Calculated properties

[r2SCAN] InSbO2 (P63/mmc): conventional cell volume (8 atoms) = 128.0 Å³
[Stillinger-Weber (force field)] Zn3S2Se (Cm): conventional cell volume = 503.3 Å³, number of atoms in the cell = 24
[optB88-vdW] Ti3Mo2 (R-3m): conventional cell volume (hexagonal axes) = 243.3 Å³, number of formula units Z = 3, volume per atom = 16.22 Å³
[PBE] Na2CuClBr2 (P3m1): conventional cell volume = 140.5 Å³, number of atoms in the cell = 6
[PET-MAD-S 1.6+D3(BJ) (machine-learned potential)] AlGa3Sb4 (P-43m): conventional cell volume (8 atoms) = 228.8 Å³, volume per atom = 28.59 Å³
[rigid-ion Morse (force field)] Ca2SiO4 (C2/c): conventional cell volume (28 atoms) = 371.1 Å³
[MACE-MPA-0 (machine-learned potential)] CuAu-ordered InGaSb2 (P-4m2): conventional cell volume = 131.4 Å³, number of atoms in the cell = 4
[r2SCAN] Mg2HgZnS4 (I-42m): conventional cell volume = 361.7 Å³, number of atoms in the cell = 16
[r2SCAN] Mo2WCo3AlGe2 (Pm): conventional cell volume (9 atoms) = 119.0 Å³
[PBEsol] KNaNb2O6 (P4/mmm): conventional cell volume = 124.7 Å³, number of atoms in the cell = 10, volume per atom = 12.47 Å³
[LDA] Ti4Pt4Sn3Si (P-43m): conventional cell volume = 219.3 Å³, number of formula units Z = 1, volume per atom = 18.28 Å³
[r2SCAN] Li3CuMn4O12 (Imm2): conventional cell volume = 364.0 Å³, number of formula units Z = 2